Y8Si11 in Imm2 | r2SCAN | Im ε_inter at ħω = 3 eV 13 | Im ε_inter at ħω = 5 eV 11
BiPd2Mg6 in Immm | r2SCAN | Im ε_inter at ħω = 3 eV 8.7 | Im ε_inter at ħω = 5 eV 3.4
Ir3LaSi2 in P6/mmm | r2SCAN | Im ε_inter at ħω = 0.5 eV 51 | Im ε_inter at ħω = 0.75 eV 17 | Im ε_inter at ħω = 1 eV 13 | Im ε_inter at ħω = 1.25 eV 12 | Im ε_inter at ħω = 1.5 eV 12 | Im ε_inter at ħω = 2 eV 17
Ni9Ca5P7 in P-6 | r2SCAN | Im ε_inter at ħω = 3 eV 9.9 | Im ε_inter at ħω = 5 eV 6.8
IrRuLa4 in C2/c | r2SCAN | Im ε_inter at ħω = 3 eV 14 | Im ε_inter at ħω = 5 eV 7.2
CuPt4Ni in P4/mmm | r2SCAN | Im ε_inter at ħω = 0.5 eV 123 | Im ε_inter at ħω = 0.75 eV 74 | Im ε_inter at ħω = 1 eV 50 | Im ε_inter at ħω = 1.25 eV 36 | Im ε_inter at ħω = 1.5 eV 29 | Im ε_inter at ħω = 2 eV 20
P (elemental phosphorus) in Pmna | r2SCAN+rVV10 | Im ε_inter at ħω = 0.5 eV 3.3 | Im ε_inter at ħω = 0.75 eV 2.3 | Im ε_inter at ħω = 1 eV 1.9 | Im ε_inter at ħω = 1.25 eV 1.8 | Im ε_inter at ħω = 1.5 eV 1.7 | Im ε_inter at ħω = 2 eV 3.0
InPt2Zr2 in P42/mnm | r2SCAN | Im ε_inter at ħω = 3 eV 16 | Im ε_inter at ħω = 5 eV 11
Zr6Si2P in P-62m | r2SCAN | Im ε_inter at ħω = 0.5 eV 53 | Im ε_inter at ħω = 0.75 eV 39 | Im ε_inter at ħω = 1 eV 33 | Im ε_inter at ħω = 1.25 eV 35 | Im ε_inter at ħω = 1.5 eV 36 | Im ε_inter at ħω = 2 eV 24
BeFe2W in Fm-3m | r2SCAN | Im ε_inter at ħω = 3 eV 27 | Im ε_inter at ħω = 5 eV 9.7
YbAg2Se2 in P-3m1 | r2SCAN | Im ε_inter at ħω = 3 eV 3.6 | Im ε_inter at ħω = 5 eV 8.7
Sn2NiCoLa6 in I4/mmm | r2SCAN | Im ε_inter at ħω = 3 eV 14 | Im ε_inter at ħω = 5 eV 6.8